DFT results

| formula | space group | theory | result |
|---|---|---|---|
| GdCu2ScO4 | P-3m1 | r2SCAN | unit cell volume (Z = 1) 115.1 Å³; volume per atom 14.39 Å³ |
| hexagonal Sc3Ga4Ge2 | P-62m | PET-MAD-S 1.6 (machine-learned potential) | conventional cell volume 161.4 Å³; number of atoms in the cell 9; volume per atom 17.93 Å³ |
| Cu | Fm-3m | PBEsol | unit cell volume (4 atoms) 45.05 Å³; volume per atom 11.26 Å³ |
| ZrSi3S8 | P-3m1 | r2SCAN+rVV10 | unit cell volume 234.4 Å³; number of formula units Z 1 |
| monoclinic Ga4AlP2N3 | Cm | SevenNet-0 (machine-learned potential) | cell volume V 304.0 Å³; number of atoms in the cell 20 |
| tetragonal Zr2Fe | I4/mmm | LDA | unit cell volume (Z = 2) 101.1 Å³; volume per atom 16.86 Å³ |
| hexagonal MgV2B6 | P6/mmm | PET-MAD-S 1.6 (machine-learned potential) | conventional cell volume (Z = 1) 73.52 Å³ |
| hexagonal Ni6SnSb | P-6m2 | r2SCAN | unit cell volume (Z = 1) 100.3 Å³; volume per atom 12.53 Å³ |